triclinic Br₈Li₂NpPu in P1̄ / HSE / calculated E_g 2.6 eV
orthorhombic Pd₅SbSc₆ in Cmmm / r²SCAN / interband ε_2 at 3 eV 6.6 / interband ε_2 at 5 eV 13
hexagonal Fe₅Ge₃ in P6₃/mcm / r²SCAN / DOS near E_F (about ±0.4 eV) 0.676 states/eV per atom / spin polarization P close to the Fermi level -51.61 % / maximum atom-resolved spin moment 2.845 μB; vs experiment: Fe5Ge3 (B8_2, P63/mmc): ordered moment = 1.9 μB (for Fe, 0 K, 2d site)
tetragonal MgRh₄TiZn₂ in I4̄m2 / GGA-PBEsol / v_L (polycrystal) 5.655 km s⁻¹ / polycrystalline shear wave velocity 2.984 km s⁻¹ / Debye temperature (elastic) 415.4 K
Sr6Mn5O15 in R32 / r²SCAN+U / mean on-site interatomic force constant (IFC) for Sr 103 N/m / mean on-site interatomic force constant (IFC) for Mn 423 N/m / mean on-site interatomic force constant (IFC) for O 186 N/m
MgHg2Br6 in C2/m / r²SCAN+rVV10 / cell volume per atom 30 Å^3/atom
orthorhombic AlBMgO₄ in Pnma, conduction-band electrons / HSE06 with spin–orbit coupling / Seebeck coefficient at 600 K and a carrier concentration of 1e+18 cm⁻³ -484 μV/K / Seebeck coefficient at 600 K and a carrier concentration of 1e+19 cm⁻³ -289 μV/K / Seebeck coefficient at 600 K and a carrier concentration of 1e+20 cm⁻³ -117 μV/K
monoclinic EuHO₂ in P2₁/m / r²SCAN / mean Bader charge on europium atoms 2.09 e / mean Bader charge on oxygen atoms -1.32 e / mean Bader charge on hydrogen atoms 0.55 e
CsNiPu2Se4 in Cmcm / r²SCAN+rVV10 / magnitude of m_s(Ni) with SOC 0.90 μB / magnitude of m_s(Pu) with SOC 4.64 μB / total spin moment M_spin with spin–orbit coupling (SOC) 8.73 μB per formula unit
tetragonal CoGaNiV in I4̄m2 / r²SCAN / gallium 4s occupation number per atom 1.2 / occupied Ga 4s band center relative to the Fermi level -8.18 eV / gallium 4p occupation number per atom 2.8 / occupied Ga 4p band center relative to the Fermi level -4.12 eV
orthorhombic AlAs₃Sr₃ in Pnma / HSE / calculated E_g 1.2 eV
MgTa2O6 in P42/mnm, O vacancy, site 8j at 0.3 0.3 0.32 / r²SCAN with HSE06 band edges (remark: further charges may be stable) / N_unpaired (q = +2) 0.00 / N_unpaired (q = +1) 1 / N_unpaired (q = 0) 0.00
rhombohedral AuCu₃S₂ in R3̄m / r²SCAN / mass density 5.99 g cm⁻³
Cs8I4Cl3F in R-3m / r²SCAN+rVV10 / E_f -2.1 eV/atom
tetragonal Al₂CoIr in P4/mmm / r²SCAN / EFG asymmetry (Co) 0.00 / main component V_zz of the EFG tensor at Al -0.11 ×10²¹ V/m² / EFG asymmetry (Al) 0.00
Ga3P2As in Cc, (010) surface, 17.5 Å film / r²SCAN / surface electron affinity (EA) 4.1 eV
monoclinic Cs₂FeGaS₄ in C2 / r²SCAN+rVV10 / E above hull 60 meV/atom / cohesive energy 3.86 eV/atom / mass density 3.62 g cm⁻³
monoclinic NpRb₂Se₄Tl in P2/m / r²SCAN+rVV10 / main component V_zz of the EFG tensor at Tl 11.7 ×10²¹ V/m² / EFG asymmetry (Tl) 0.13
monoclinic AuLa₆Ru₃ in P2₁/m / r²SCAN / cell volume per atom 29 Å^3/atom
monoclinic NiO₇P₂Zn in P2₁/c / r²SCAN+U / incompressibility 131 GPa
orthorhombic OSiTi₃ in Cmcm / r²SCAN / stiffness coefficient c44 122 GPa / stiffness coefficient c55 130 GPa / stiffness coefficient c66 149 GPa
monoclinic AsCuO₄Tl in C2/c / r²SCAN / phonon cutoff frequency 890 1/cm / highest zone-center longitudinal optical phonon frequency 889 1/cm / average phonon frequency 338 1/cm / Debye temperature from the mean phonon frequency 649 K / largest gap in the phonon spectrum 95 1/cm / E_ZPE 62.9 meV/atom
trigonal InNiPd₃Sb in P3m1 / r²SCAN / mass density 10.47 g cm⁻³ / average nearest-neighbor distance ⟨d_NN⟩ 2.657 Å / cell length a 4.508 Å / cell length c 5.537 Å / avg. NN distance at the Sb site (11 neighbors) 2.822 Å
interface between a-Sc₀.₈Nb₀.₂O₁.₇ and 4H-SiC / r²SCAN with hybrid band edges (remark: a learned potential made the glass; this method failed a lab check: barrier for electrons) / CBO (barrier for electrons) 0.154 eV